{"compound": "Rb2YNpS4", "space_group": "No. 10", "method": "r2SCAN+rVV10", "density of states effective mass for electrons [m_0]": 1.3, "N_c at 300 K [per cm³]": 3.6e+19, "E(next same-spin CB) − E(lowest CB) [eV]": 0.00, "hole effective mass m_h* [m_0]": 8.0, "density of states effective mass of holes [m_0]": 9.2, "valence band effective density of states N_v at 300 K [per cm³]": 7e+20}